DFT results

Ir2Ni (P-3m1); DFT-r2SCAN; unit-cell volume: 39.55 Å³; number of formula units Z: 1; volume per atom: 13.18 Å³
Ge4 La1 Li1 Zn4 (P4mm, No. 99); SevenNet-0 (machine-learned potential); conventional cell volume: 196.2 Å³; number of atoms in the cell: 10